DFT results

yttrium indium hafnium telluride (Y₃In₃HfTe₈) (#166)
functional: r²SCAN+rVV10
principal component of the electric field gradient at the hafnium site: -5.80 ×10²¹ V/m²
EFG asymmetry (Hf): 0.00
absolute value of the nuclear quadrupole coupling constant of hafnium: 472 MHz
highest zero-field quadrupole resonance frequency of the Hf nuclei: 101 MHz

zirconium vanadium gold nitride (Zr₂VAuN) (#123)
functional: r2SCAN meta-GGA
remark: metallic, and in good metals electrons carry most of the heat
bulk modulus divided by modulus of rigidity: 1.80
longitudinal sound velocity: 5.75 km s⁻¹
S-wave velocity VS: 3.25 km s⁻¹
mean sound velocity vm: 3.61 km s⁻¹
Debye characteristic temperature: 426 K
κph,min: 1.1 W m⁻¹ K⁻¹

cerium rhenium carbide (Ce₂ReC₂) (#62)
functional: r2SCAN meta-GGA
log-log slope of magnetic moment versus volume: 4.15
bulk modulus −V(∂P/∂V): 110 GPa

Cu₂GeS₂Se₂Zn (#31), at 300 K
functional: r2SCAN meta-GGA
median heat-carrier MFP: 180 nm
median vg (heat carriers): 2.3 km s⁻¹
τ_median of heat-conducting phonons: 59 ps

sodium manganese rhodium selenide (Na₂MnRh₂Se₆) (#12)
functional: r2SCAN meta-GGA
absolute value of the nuclear quadrupole coupling constant of manganese: 14.4 MHz
highest zero-field quadrupole resonance frequency of the Mn nuclei: 3.84 MHz
principal component of the electric field gradient at the rhodium site: 2.37 ×10²¹ V/m²
EFG asymmetry (Rh): 0.50

α-cristobalite germanium(IV) oxide, V_O center
functional: r²SCAN with HSE06 band edges
(0/+2) CTL above the VBM: 1.78 eV
(0/+2) CTL below the CBM: 3.67 eV
(−1/0) CTL above the VBM: 5.36 eV
(−1/0) CTL below the CBM: 0.09 eV

CaGeP2S6 (P1)
functional: DD-r²SCANH with spin-orbit coupling
DD-r2SCANH minimum direct gap minus fundamental gap: 0.53 eV

Fe₅Ni₆Pd intermetallic (#65)
functional: r2SCAN meta-GGA
remark: metallic, and in good metals electrons carry most of the heat
bulk modulus divided by modulus of rigidity: 2.43
longitudinal sound velocity: 5.74 km s⁻¹
S-wave velocity VS: 2.96 km s⁻¹
mean sound velocity vm: 3.31 km s⁻¹
Debye characteristic temperature: 437 K
κph,min: 1.3 W m⁻¹ K⁻¹

Hf₄TaFe₅ intermetallic (#123)
functional: r2SCAN meta-GGA
plasma frequency ωp: 3.28 eV
r.m.s. Fermi speed: 3.89 ×10⁵ m/s
interconnect figure of merit ρλ: 19.1 ×10⁻¹⁶ Ω m²
minimum plasma frequency: 3.25 eV
largest principal plasma frequency: 3.34 eV
resistivity scaling figure of merit ρλ for the best axis: 18.5 ×10⁻¹⁶ Ω m²

O₁₅Pb₁₆S (#8)
functional: HSE06+D3
volume: 19 Å3/atom

ordered SrMg₀.₅Zn₃.₅ (#115)
functional: r2SCAN meta-GGA
Tc using a Morel–Anderson pseudopotential μ* of 0.10: 2.1 K
Tc using a Morel–Anderson pseudopotential μ* of 0.16: 0.86 K

LaPd₂Bi intermetallic (#59)
functional: r2SCAN meta-GGA
principal component of the electric field gradient at the lanthanum site: -3.93 ×10²¹ V/m²
EFG asymmetry (La): 0.71
absolute value of the nuclear quadrupole coupling constant of lanthanum: 19.6 MHz
highest zero-field quadrupole resonance frequency of the La nuclei: 3.97 MHz
principal component of the electric field gradient at the palladium site: 13.5 ×10²¹ V/m²
EFG asymmetry (Pd): 0.23